Computed values

* C5N4 (space group R3c): r²SCAN+D4 unit cell volume (hexagonal axes, 54 atoms) 768.6 Å³
* Ta4WTi (space group P4/mmm): DFT (PBEsol) unit cell volume 102.2 Å³, number of atoms in the cell 6
* cubic BaSnO3 (space group Pm-3m): DFT (PBE) unit cell volume (Z = 1) 73.36 Å³, volume per atom 14.67 Å³
* BaMgAs2 (space group P-6m2): DFT (PBEsol) unit cell volume (Z = 1) 110.0 Å³, volume per atom 27.51 Å³
* BaSrZr2O6 (space group Amm2): DFT (PBEsol) unit cell volume 288.7 Å³, number of formula units Z 2, volume per atom 14.43 Å³
* ZnGa2GeN4 (space group Pc): DFT (r2SCAN) unit cell volume (16 atoms) 181.6 Å³
* BaAsP2 (space group P-1): DFT (r2SCAN) unit cell volume (8 atoms) 208.4 Å³
* AlSnO3 (space group P-31m): PET-OMAD-S (machine-learned potential) unit cell volume 138.7 Å³, number of atoms in the cell 10, volume per atom 13.87 Å³
* Sn3S5Se (space group P3m1): PET-OMAD-S+D3(BJ) (machine-learned potential) unit cell volume 192.9 Å³, number of formula units Z 1, volume per atom 21.43 Å³
* Hg2OTe (space group I-42d): hybrid DFT (HSE06) unit cell volume 397.4 Å³, number of formula units Z 4
* TiIn2AlO6 (space group R3): DFT (r2SCAN) unit cell volume (hexagonal axes) 328.6 Å³, number of atoms in the cell 30
* MnGaSe3 (space group C2/m): r²SCAN+rVV10 unit cell volume (20 atoms) 479.4 Å³, volume per atom 23.97 Å³
* W2TiMoTe8 (space group P-6m2): rVV10 unit cell volume (12 atoms) 324.5 Å³
* C24H37AuCl4O10 (space group P-1): r²SCAN+rVV10 unit cell volume (76 atoms) 703.0 Å³, volume per atom 9.250 Å³
* ordered GaSb0.75As0.25 (space group P3m1): DFT (PBE) unit cell volume 227.5 Å³, number of atoms in the cell 8
* AgFeAs (space group P4/nmm): DFT (LDA) unit cell volume (Z = 2) 86.18 Å³
* Y2Ag3 (space group I4/mmm): DFT (r2SCAN) unit cell volume 223.4 Å³, number of atoms in the cell 10
* La4Te2I3 (space group P-3m1): optB86b-vdW unit cell volume (9 atoms) 325.8 Å³, volume per atom 36.20 Å³
* trizinc tellurate (space group C2/c): DFT (r2SCAN) unit cell volume 459.6 Å³, number of formula units Z 4
* Co21Ni2Pt (space group Immm): SevenNet-l3i5 (machine-learned potential) unit cell volume 532.1 Å³, number of atoms in the cell 48, volume per atom 11.08 Å³
* Mo2S2TeSe (space group Imm2): DFT (PBEsol) unit cell volume 488.3 Å³, number of formula units Z 4
* Cr4SeS5 (space group C2): r²SCAN+rVV10 unit cell volume 691.6 Å³, number of atoms in the cell 40, volume per atom 17.29 Å³
* rock-salt strontium monoselenide (space group Fm-3m): r²SCAN+rVV10 unit cell volume 243.3 Å³, number of atoms in the cell 8
* NaLi2AgSe2 (space group Ibam): DFT (r2SCAN) unit cell volume 518.6 Å³, number of atoms in the cell 24
* RbVCl6 (space group C2/m): DFT (PBEsol) (remark: doubtful) unit cell volume 451.1 Å³, number of formula units Z 2, volume per atom 28.19 Å³
* TaF3Cl (space group Pm-3m): LAK unit cell volume (Z = 1) 67.73 Å³
* MgCo4Ga3 (space group R-3m): DFT (PBEsol) unit cell volume (hexagonal axes, 24 atoms) 281.3 Å³, volume per atom 11.72 Å³
* Ta2Al3Ti2 (space group R-3m): EAM (force field) unit cell volume (hexagonal axes, Z = 3) 381.9 Å³
* NpZn2 (space group P6/mmm): DFT (r2SCAN) unit cell volume (3 atoms) 55.11 Å³, volume per atom 18.37 Å³
* AgTa2Re2O12 (space group C2): DFT (r2SCAN) unit cell volume (Z = 2) 448.1 Å³
* Sr2InTaO6 (space group Fm-3m): DFT (r2SCAN) unit cell volume 546.0 Å³, number of formula units Z 4
* La3CuAl3Sn2 (space group P-62m): DFT (r2SCAN) unit cell volume (9 atoms) 224.5 Å³